trigonal BaMg2P2 (0001) on a tetragonal KGa3 (110) substrate; r²SCAN+rVV10 with HSE06 band edges; valence band offset (BaMg2P2 relative to KGa3): -0.998 eV; conduction band offset (BaMg2P2 relative to KGa3): 0.239 eV